Computed values

At the r2SCAN level, Al4N3P [P3m1] (at 12 GPa) shows a relative change in volume ΔV/V_0 of -6.456 %.